At the DFT (r2SCAN) level, WZnN2 (P63mc, No. 186) (absolute temperature 600 K) shows a frequency at 50% cumulative lattice thermal conductivity of 134 cm⁻¹ and a frequency at 90% cumulative lattice thermal conductivity of 211 cm⁻¹.
According to DFT (r2SCAN), Zr4CN3 (R-3m, No. 166) has a volume of 12.3 Å3/atom.
At the DFT (r2SCAN) level, Sn4Pd6Y (P-6m2, No. 187) shows an ε_2^inter(0.5 eV) of 72, an ε_2^inter(0.75 eV) of 53, an ε_2^inter(1 eV) of 36, an ε_2^inter(1.25 eV) of 26, an ε_2^inter(1.5 eV) of 19 and an ε_2^inter(2 eV) of 19.
According to DFT (r2SCAN), Ni11Ta3H2Te2 (I4/mmm, No. 139) (NM calculation) has a ρ of 10.24 g/cm3, an energy of cohesion of 4.89 eV per atom and a DOS at the Fermi level of 0.557 per eV per atom.